Computed values

## Ga2NiLu3Ge3 (P-62m, no. 189)
DFT (PBEsol) results
theoretical band gap: 0.00 eV

## SnNa2MgSSe3 (Cm, no. 8)
DFT (PBEsol) results
theoretical band gap: 0.95 eV